monoclinic KGdGeS₄ in P2₁; r2SCAN+rVV10; AFM ordering temperature (TN) 0.39 K; TMF 1.1 K; Weiss constant θ -1.0 K; magnon bandwidth 0.097 meV; largest spin-wave velocity 0.046 km/s
monoclinic CdMnInCl₅ in C2/c; r2SCAN+U+rVV10; AFM ordering temperature (TN) 1.9 K; TMF 2.9 K; Weiss constant θ -3.8 K; magnon bandwidth 0.38 meV; largest spin-wave velocity 0.21 km/s; velocity of the slowest spin waves 0.05 km/s
monoclinic MnFeSi₂O₆ in C2/c; r2SCAN+U; AFM ordering temperature (TN) 25 K; TMF 62 K; Weiss constant θ -56 K; magnon bandwidth 8.0 meV; largest spin-wave velocity 2.6 km/s; velocity of the slowest spin waves 0.72 km/s
monoclinic Fe₃OF₅ in P2₁; r2SCAN+U; AFM ordering temperature (TN) 123 K; TMF 394 K; Weiss constant θ -418 K
cubic ordered Hf₀.₅Zr₀.₅Fe in Fm3̄m; r2SCAN; AFM ordering temperature (TN) 321 K; TMF 420 K; Weiss constant θ 212 K; velocity of the slowest spin waves 41 km/s
tetragonal Tl₂MoCl₆ in I4/mmm; r2SCAN+U+rVV10; AFM ordering temperature (TN) 13 K; TMF 18 K; Weiss constant θ -22 K; magnon bandwidth 5.2 meV; largest spin-wave velocity 4.0 km/s; velocity of the slowest spin waves 2.3 km/s
orthorhombic MnTaO₅ in Pnma; r2SCAN+U; AFM ordering temperature (TN) 45 K; TMF 63 K; Weiss constant θ -66 K; magnon bandwidth 18 meV; largest spin-wave velocity 8.1 km/s; velocity of the slowest spin waves 5.8 km/s
Ag5(BF4)2F4 in P-1; r2SCAN; AFM ordering temperature (TN) 9.1 K; TMF 17 K; Weiss constant θ -14 K; magnon bandwidth 9.3 meV; largest spin-wave velocity 7.3 km/s; velocity of the slowest spin waves 0.81 km/s
MnGe13Si17P in Pm; r2SCAN; AFM ordering temperature (TN) 93 K; TMF 380 K; Weiss constant θ -354 K; magnon bandwidth 62 meV; largest spin-wave velocity 36 km/s
FeNbMoO6 in P42nm; r2SCAN+U; AFM ordering temperature (TN) 86 K; TMF 148 K; Weiss constant θ -16 K; magnon bandwidth 83 meV; largest spin-wave velocity 5.9 km/s; velocity of the slowest spin waves 3.6 km/s
monoclinic Sr₂CaOsO₆ in P2₁/c; r2SCAN; AFM ordering temperature (TN) 77 K; TMF 106 K; Weiss constant θ 62 K; magnon bandwidth 49 meV; largest spin-wave velocity 10 km/s; velocity of the slowest spin waves 4.1 km/s
Cs2PbMnF6 in Fm-3m; r2SCAN+U; AFM ordering temperature (TN) 4.0 K; TMF 5.4 K; Weiss constant θ -5.5 K; magnon bandwidth 0.56 meV
Sr2NiPoO6 in C2/m; r2SCAN; AFM ordering temperature (TN) 106 K; TMF 172 K; Weiss constant θ -267 K; magnon bandwidth 72 meV; largest spin-wave velocity 44 km/s
Sr4CaCr2O6S2 in P-4m2; r2SCAN; AFM ordering temperature (TN) 20 K; TMF 55 K; Weiss constant θ -80 K; magnon bandwidth 9.8 meV; largest spin-wave velocity 3.8 km/s
NiCO3 in Pnma; r2SCAN+U; AFM ordering temperature (TN) 40 K; TMF 72 K; Weiss constant θ -67 K; magnon bandwidth 19 meV; largest spin-wave velocity 10 km/s; velocity of the slowest spin waves 3.2 km/s; vs measured: NiCO3 (R-3c): Néel temperature = 25 K
tetragonal Ti₆MnCu in I4/mmm; r2SCAN (remark: With all its spins parallel, the crystal lies 8.9 meV per spin above this order in r2SCAN, which is far less than in the model. So its spins don't follow the model, and none of these values can be relied on); AFM ordering temperature (TN) 156 K; TMF 242 K; Weiss constant θ -242 K; magnon bandwidth 256 meV; largest spin-wave velocity 91 km/s; velocity of the slowest spin waves 54 km/s